Computed values

HSE06 predicts that Cr2MoNb2N5 (space group P1, No. 1) (remark: doubtful; another spin order may be lower) has a total spin moment per formula unit of 3.03 μB.
r²SCAN gives lithium orthothiophosphate (space group I-42m, No. 121) a total spin moment per formula unit of 0.00 μB.
r²SCAN predicts that Cs2Se3 (space group Cmc21, No. 36) has a total spin moment per formula unit of 0.00 μB.
GGA-PBEsol predicts that FePd3Cu3Al (space group P-4m2, No. 115) (remark: another spin order may be lower) has a total spin moment per formula unit of 3.6 μB.
LDA (VWN) gives VMnIrPt (space group Pmmm, No. 47) (remark: doubtful; another spin order may be lower) a total spin moment per formula unit of 1.29 μB.
r2SCAN+rVV10 gives Li4Ag2Al (space group Cmmm, No. 65) a total spin moment per formula unit of 0.00 μB.
PBEsol+SOC predicts that Rh4Co (space group C2/m, No. 12) (remark: another spin order may be lower) has a total spin moment per formula unit of 1.82 μB.
r²SCAN predicts that LiBeSb (space group P63mc, No. 186) has a total spin moment per formula unit of 0.00 μB.
r²SCAN gives V10Cd3C5 (space group P-3m1, No. 164) a total spin moment per formula unit of 0.00 μB.
r2SCAN+U gives Fe9Al15O32 (space group C2, No. 5) a total spin moment per formula unit of 0.00 μB.
r²SCAN predicts that K2MgPb (space group Cmcm, No. 63) has a total spin moment per formula unit of 0.00 μB.
GGA-PBE gives La2V6Co11 (space group R-3m, No. 166) (remark: another spin order may be lower) a total spin moment per formula unit of 6.21 μB.
r2SCAN+rVV10 predicts that La4NiCl5 (space group Immm) has a total spin moment per formula unit of 1.43 μB.
r2SCANh predicts that α-GeTe (space group R3m) has a total spin moment per formula unit of 0.00 μB.
LDA (VWN) gives VPtS3Se (space group P3m1, No. 156) (remark: another spin order may be lower) a total spin moment per formula unit of 1.03 μB.
r2SCAN+rVV10 gives Cu3Ni2S12 (space group P2/m, No. 10) (remark: the magnetic order is undecided) a total spin moment per formula unit of 2.40 μB.
GGA-PBEsol predicts that FeCo2Ni4Zn (space group Pmm2, No. 25) (remark: another spin order may be lower) has a total spin moment per formula unit of 7.70 μB.
HSEsol gives rutile vanadium(IV) oxide (space group P42/mnm, No. 136) a total spin moment per formula unit of 1.00 μB.
r²SCAN gives MnPt5 (space group Cmmm, No. 65) a total spin moment per formula unit of 5.25 μB.
HSE06 gives MgAlON (space group Pca21, No. 29) a total spin moment per formula unit of 0.00 μB.
r²SCAN predicts that Li3Ga7N8 (space group Pmc21) has a total spin moment per formula unit of 0.00 μB.
r²SCAN predicts that HfZr2TiN4 (space group P4/mmm) has a total spin moment per formula unit of 0.00 μB.
HSE06 gives LaCoAs2 (space group P4/nmm, No. 129) (remark: other calculations of this phase find no net moment) a total spin moment per formula unit of 0.62 μB.
LDA gives Rb2MoF6 (space group P-3m1, No. 164) a total spin moment per formula unit of 2.00 μB.